First-principles data

1. CuZn2AlSe4 in I-42m, Li_Zn, under the most favorable growth conditions for the defect: r2SCAN with HSE06 band edges formation energy with the Fermi level at midgap 0.00 eV
2. Ta4Co5As5 in I-4, Sn on As's site, site 8g at 0.09 0.21 0.75, in the growth that favours it most: r2SCAN with HSE06 band edges (remark: further charges may be stable) formation energy with the Fermi level at midgap 0.74 eV
3. Al4C2SeS in I-4, N on C's site, site 2a at 0 0 0, in the growth that favours it most: r2SCAN with HSE06 band edges formation energy with the Fermi level at midgap -0.07 eV
4. zirconium triselenide in P21/m, Cl_Se, at (0.74, 0.25, 0.45), Wyckoff 2e, for the growth condition that minimizes the defect's E_f: r2SCAN+rVV10 with HSE06 band edges (remark: further charges may be stable) formation energy with the Fermi level at midgap 0.47 eV
5. monoclinic lanthanum tantalate, F_O, at (0.16, -0.01, 0.14), Wyckoff 4e, for the growth condition that minimizes the defect's E_f: r2SCAN with HSE06 band edges (remark: further charges may be stable) formation energy with the Fermi level at midgap -1.21 eV
6. Y2ScN3 in P-3m1, Zr_Y, under the most favorable growth conditions for the defect: r2SCAN with HSE06 band edges (remark: further charges may be stable; Its formation energy is below zero at every Fermi level, so either the crystal takes up this defect in bulk, or a competing phase that would limit it isn't listed) formation energy with the Fermi level at midgap -0.84 eV
7. hexagonal boron nitride, P_i, under the most favorable growth conditions for the defect: r2SCAN+rVV10 with HSE06 band edges formation energy with the Fermi level at midgap 5.50 eV
8. BaLa2O4 in Fd-3m, Mg_La, under the most favorable growth conditions for the defect: r2SCAN with HSE06 band edges formation energy with the Fermi level at midgap 1.40 eV
9. MgGeTe2 in R-3m, vanadium dopant on a Mg site, under the most favorable growth conditions for the defect: r2SCAN+rVV10 with HSE06 band edges formation energy with the Fermi level at midgap 0.37 eV
10. Cd3BeTe4 in P-43m, Li on Be's site, in the growth that favours it most: r2SCAN+rVV10 with HSE06 band edges formation energy with the Fermi level at midgap -0.22 eV
11. aluminum selenide in Cc, Se_Al, 4a site (0.03, 0.25, 0.5), most favorable growth conditions for the defect: r2SCAN+rVV10 with HSE06 band edges formation energy with the Fermi level at midgap 0.87 eV
12. KBaYSi2O7 in P21/c, V_Ba, under the most favorable growth conditions for the defect: r2SCAN with HSE06 band edges (remark: further charges may be stable) formation energy with the Fermi level at midgap -0.19 eV
13. CaTe2O5 in P21/c, F on O's site, site 4e at 0.48 0.61 0.09, in the growth that favours it most: r2SCAN with HSE06 band edges (remark: further charges may be stable) formation energy with the Fermi level at midgap 0.72 eV
14. Sb2AsS2 in C2/m, P on S's site, site 4i at 0.2 0 0.74, in the growth that favours it most: r2SCAN+rVV10 with HSE06 band edges formation energy with the Fermi level at midgap 0.34 eV
15. CdIn2GeAs4 in I-42m, Ge vacancy, in the growth that favours it most: r2SCAN+rVV10 with HSE06 band edges formation energy with the Fermi level at midgap 1.85 eV
16. BaMg3TiN4 in Cm, Mg vacancy, site 2a at 0.37 0 0.19, in the growth that favours it most: r2SCAN with HSE06 band edges (remark: further charges may be stable) formation energy with the Fermi level at midgap 3.44 eV
17. Sr3BiN in Pm-3m, Bi vacancy, in the growth that favours it most: r2SCAN+rVV10 with HSE06 band edges (remark: further charges may be stable) formation energy with the Fermi level at midgap 0.53 eV
18. ordered In0.75Ga0.25P in P-43m, P_In, under the most favorable growth conditions for the defect: r2SCAN with HSE06 band edges formation energy with the Fermi level at midgap 1.55 eV
19. YCo3O6 in C2/m, F_O, 8j site at (0.23, 0.33, 0.69), in equilibrium with the host's decomposition products: r2SCAN with HSE06 band edges (remark: further charges may be stable) formation energy with the Fermi level at midgap 2.20 eV
20. Mg2InSbN4 in Pmn21, Zn_In, chemical potential limit: equilibrium with host decomposition phases: r2SCAN with HSE06 band edges formation energy with the Fermi level at midgap 1.50 eV
21. cobalt phosphoselenide in Pbca, V_Se, under the most favorable growth conditions for the defect: r2SCAN with HSE06 band edges formation energy with the Fermi level at midgap 2.96 eV
22. LaPS4 in I41/acd, F on S's site, site 32g at 0.1 0.11 0.0, in the growth that favours it most: r2SCAN+rVV10 with HSE06 band edges (remark: further charges may be stable) formation energy with the Fermi level at midgap 1.48 eV
23. Cu2HgGeTe2Se2 in C2, F_Te, under the most favorable growth conditions for the defect: r2SCAN+rVV10 with HSE06 band edges formation energy with the Fermi level at midgap 1.28 eV
24. BaAl2(P2O7)2 in P-1, V_O, 2i site at (0.07, 0.68, 0.26), under the growth conditions most favorable for the defect: r2SCAN with HSE06 band edges formation energy with the Fermi level at midgap 1.52 eV